crystal  symmetry  method  result
monoclinic Cu2ZnSiTe2S2  C2  r2SCANh  unit-cell volume 350.1 Å³; number of formula units Z 2; volume per atom 21.88 Å³
monoclinic PbSi3C4  Cm  GFN1-xTB (tight binding)  unit-cell volume 200.7 Å³; number of atoms in the cell 16
tetragonal BaNi2P2  I4/mmm  PBEsol  unit-cell volume 176.6 Å³; number of formula units Z 2; volume per atom 17.66 Å³
trigonal ScInWO6  P-31c  r2SCAN  unit-cell volume (Z = 2) 214.7 Å³; volume per atom 11.93 Å³
tetragonal MgTaIr2  P4/mmm  r2SCAN  unit-cell volume (Z = 1) 62.52 Å³
RhO2  P-3m1  r2SCAN+rVV10  unit-cell volume 33.21 Å³; number of formula units Z 1
tetragonal MgIrGe  P4/nmm  PBEsol  unit-cell volume 102.1 Å³; number of atoms in the cell 6; volume per atom 17.01 Å³
monoclinic Sc4Pb5Ge3  Cm  PET-MAD-S 1.6 (machine-learned potential)  unit-cell volume (24 atoms) 559.3 Å³
trigonal In2AlP3  P3m1  PBE  unit-cell volume (6 atoms) 146.6 Å³; volume per atom 24.43 Å³
tetragonal MnFeNi6  P4/mmm  SevenNet-l3i5 (machine-learned potential)  unit-cell volume 88.61 Å³; number of formula units Z 1
monoclinic Hf5Ir  C2/m  PBEsol  unit-cell volume 238.2 Å³; number of atoms in the cell 12
trigonal PtNi7Ge4  P-3m1  r2SCAN  unit-cell volume (Z = 1) 143.6 Å³
orthorhombic LiZnGa  Pnma  r2SCAN  unit-cell volume (12 atoms) 179.2 Å³
tetragonal Lu4SbSe3  I4/mmm  r2SCAN+SOC  unit-cell volume 377.1 Å³; number of atoms in the cell 16; volume per atom 23.57 Å³
tetragonal Ti4Ge4Sb3Te  P4/nmm  r2SCAN+rVV10  unit-cell volume 458.2 Å³; number of formula units Z 2
trigonal Ga2GeSi2Te3  P-3m1  optB86b-vdW  unit-cell volume 435.8 Å³; number of formula units Z 2